Task: estimate the r²SCAN+rVV10 result for C12H14CuN4O4 (space group P21).
Answer: effective valence band density of states (300 K) 7.4e+20 per cm³, splitting between the top valence band and the next same-spin band 0.00 eV and energy separation between the spin-up and spin-down valence-band maxima 0.59 eV

Q: What does r2SCAN meta-GGA give for tetragonal OsBaRb2O4 (space group I-4, #82)?
A: The effective valence band density of states (300 K) is 1.3e+21 per cm³, the splitting between the top valence band and the next same-spin band is 0.00 eV and the energy separation between the spin-up and spin-down valence-band maxima is 1.29 eV.

Q: What does r²SCAN+U give for monoclinic TaMnLi3O6 (space group C2, #5)?
A: The effective valence band density of states (300 K) is 1.5e+20 per cm³, the splitting between the top valence band and the next same-spin band is 0.15 eV and the energy separation between the spin-up and spin-down valence-band maxima is 0.31 eV.

Task: estimate the r2SCAN meta-GGA result for monoclinic Ta2Mg2CuO8 (space group C2/c, #15).
Answer: effective valence band density of states (300 K) 4.9e+20 per cm³, splitting between the top valence band and the next same-spin band 0.08 eV and energy separation between the spin-up and spin-down valence-band maxima 0.50 eV

Task: estimate the r²SCAN+U result for monoclinic Ni2MgO4 (space group Cm, #8).
Answer: effective valence band density of states (300 K) 3.4e+19 per cm³, splitting between the top valence band and the next same-spin band 0.08 eV and energy separation between the spin-up and spin-down valence-band maxima 1.06 eV

Task: estimate the r²SCAN+U result for LaCrTiO6 (space group P-31c).
Answer: effective valence band density of states (300 K) 3.3e+20 per cm³, splitting between the top valence band and the next same-spin band 0.00 eV and energy separation between the spin-up and spin-down valence-band maxima 0.70 eV

Task: estimate the r²SCAN+U result for monoclinic GaNiAg2F8 (space group P2/m, #10).
Answer: effective valence band density of states (300 K) 1.5e+21 per cm³, splitting between the top valence band and the next same-spin band 0.38 eV and energy separation between the spin-up and spin-down valence-band maxima 0.46 eV

Task: estimate the r²SCAN+rVV10 result for C24H38N4NiO4P2S4 (space group P-1).
Answer: effective valence band density of states (300 K) 3.6e+20 per cm³, splitting between the top valence band and the next same-spin band 0.38 eV and energy separation between the spin-up and spin-down valence-band maxima 0.60 eV